Calculated properties

glassy silicon-nitrogen (42.9 at.% Si and 57.1 at.% N), Cl interstitial by HSE06 (remark: this method missed its lab check in oxides; a learned potential made the glass; only 2 of 6 sites gave a value) -> standard deviation over sites of the vertical level above valence band (charge +1 to 0) 0.31 eV